At the DFT-r2SCAN level, ordered Zr0.5Ti1.5Ge [Fmm2] (ε_[100] = +0.8%, uniaxial) shows a cell length a of 5.207 Å, a b of 9.040 Å, a c-axis length of 8.795 Å, a density of 6.099 g cm⁻³, a mean nearest-neighbour distance of 2.669 Å and a shortest Ge–neighbor distance in the first coordination shell of 2.603 Å.

At the r2SCAN+D3(BJ) level, the S_Te defect in SiTe [Cmc21] (12.5% S substitution) shows a cell length a of 3.759 Å, a b of 14.79 Å, a c-axis length of 4.040 Å, a mean dopant-site bond length (CN = 2) of 2.176 Å and a volumetric strain based on volume per atom of -2.009 %.